| formula | functional | remark | result |
|---|---|---|---|
| C2/m As2Te3(201) on F-43m InAs(110) | r2SCAN+rVV10 | - | work per unit area to separate the interface into two free surfaces 0.29 J/m²; minimum distance across the interface d_min 3.02 Å; interface dipole Δ -0.32 eV |
| Cmcm CaAg (001)/Pm-3m CuAu3 (110) | r2SCAN+rVV10 | - | work per unit area to separate the interface into two free surfaces 2.67 J/m²; minimum distance across the interface d_min 2.73 Å; contact potential -1.92 eV |
| Pnma TiSi (001)/Cmce LaOS (111) | r2SCAN+rVV10 | this method failed a lab check: work of separation | work per unit area to separate the interface into two free surfaces 1.58 J/m² |
| I4/mmm Hf3Te2 (001)/Fm-3m Au (100) | r2SCAN+rVV10 | - | work per unit area to separate the interface into two free surfaces 0.773 J/m²; minimum distance across the interface d_min 2.82 Å; contact potential -1.11 eV |
| C2/m Pt3Si (110)/I-42d CuBS2 (101) | r2SCAN+rVV10 | this method failed a lab check: work of separation | work per unit area to separate the interface into two free surfaces 1.72 J/m² |
| Ima2 Ba2In2O5(100) on F-43m InP(110), fit 2 | r2SCAN+rVV10 | - | work per unit area to separate the interface into two free surfaces 1.92 J/m²; minimum distance across the interface d_min 2.05 Å; interface dipole Δ -0.728 eV |
| F-43m BP (110)/P63mc PbI2 (0001) [4H polytype] | r2SCAN+rVV10 | - | work per unit area to separate the interface into two free surfaces 0.196 J/m²; minimum distance across the interface d_min 3.67 Å; interface dipole Δ 0.0994 eV |
| P42/mnm SnO2 (100)/F-43m GaAs (110) | r2SCAN+rVV10 | - | work per unit area to separate the interface into two free surfaces 1.00 J/m²; minimum distance across the interface d_min 1.86 Å; interface dipole Δ 0.78 eV |
| Pnma TiSi (110)/P-421c Pd4S (001) | r2SCAN+rVV10 | - | work per unit area to separate the interface into two free surfaces 4.19 J/m²; minimum distance across the interface d_min 2.25 Å; contact potential -0.347 eV |
| P212121 As2O5(110) on Fddd RuGa2(010) | r2SCAN+rVV10 | - | work per unit area to separate the interface into two free surfaces 2.27 J/m²; minimum distance across the interface d_min 1.85 Å; interface dipole Δ 1.02 eV |
| I4/mcm Fe2B (101)/R3m GeTe (11-20) | r2SCAN+rVV10 | this method failed a lab check: work of separation | work per unit area to separate the interface into two free surfaces 1.86 J/m² |
| P4/nmm BiOCl (001)/P63/mmc CuScO2 (11-20) | r2SCAN+rVV10 | - | work per unit area to separate the interface into two free surfaces 0.49 J/m²; minimum distance across the interface d_min 2.66 Å; interface dipole Δ 0.44 eV |